First-principles data

TlSe-type TlInS$_2$, temperature: 300 by Boltzmann equation in r²SCAN+rVV10 => lattice thermal conductivity (κ$_{xx}$ + κ$_{yy}$ + κ$_{zz}$)/3 at 300 K (r2SCAN, BTE) 0.98 W/(m·K), minimum principal component of κ$_{ph}$(300 K) from the BTE at the r²SCAN level 0.40 W/(m·K), ratio of maximum to minimum directional lattice thermal conductivity at 300 K from the Boltzmann transport equation with the r2SCAN functional 5.35, ⟨Γ/ω⟩ (phonon BTE, r2SCAN, 300 K) 7.60 %, wave-like tunneling fraction of the lattice thermal conductivity at 300 K from the Boltzmann transport equation with r2SCAN 12.58 %
LiBe2AlS4 [Pc], temperature: 300 by Boltzmann equation in r²SCAN => lattice thermal conductivity (κ$_{xx}$ + κ$_{yy}$ + κ$_{zz}$)/3 at 300 K (r2SCAN, BTE) 27.46 W/(m·K), smallest principal value of the lattice thermal conductivity tensor at 300 K calculated with the r²SCAN functional 24.6 W/(m·K), ratio of maximum to minimum directional lattice thermal conductivity at 300 K from the Boltzmann transport equation with the r2SCAN functional 1.23, ⟨Γ/ω⟩ (phonon BTE, r2SCAN, 300 K) 0.63 %, wave-like tunneling fraction of the lattice thermal conductivity at 300 K from the Boltzmann transport equation with r2SCAN 0.50 %